First-principles data

Compound	Symmetry	Case	Theory	Debye temperature from elastic wave velocities [K]
tetragonal Zn₂MgS₂Se	I4̄m2	-	DFT (PBEsol)	309.9
RbKBa2P2	P-4m2	1 + 1 superlattice	DFT (PBEsol)	178.9
CaWO3	Imma	-	SevenNet-0 (machine-learned potential)	302.1
monoclinic Si₅C₃SnGe	Cm	-	SevenNet-l3i5 (machine-learned potential)	462.7